{"compound": "ordered Mg0.75Cd0.25O", "space_group": "#47", "system": "+0.75% axial strain in the [100] direction", "method": "LDA (VWN)", "calculated band gap [eV]": 1.8}
{"compound": "ScAsTe", "space_group": "#62", "method": "r²SCAN", "calculated band gap [eV]": 0.0}
{"compound": "ScCrB2O6", "space_group": "#148", "method": "HSE06", "calculated band gap [eV]": 4.6}
{"compound": "chalcopyrite CuBSe2", "space_group": "I-42d", "system": "-4.5% biaxial strain in the (001) plane, other dimensions held", "method": "vdW-DF-cx", "calculated band gap [eV]": 1.5}
{"compound": "Mn2LiRb3Br9", "space_group": "#164", "method": "HSE06", "calculated band gap [eV]": 0.0}
{"compound": "CaCm2H8", "space_group": "#71", "method": "HSE06", "calculated band gap [eV]": 1.0}
{"compound": "YNa2KCl6", "space_group": "#146", "method": "HSE06", "calculated band gap [eV]": 6.8}
{"compound": "ReLa2LiO6", "space_group": "#14", "method": "HSE06", "calculated band gap [eV]": 1.6}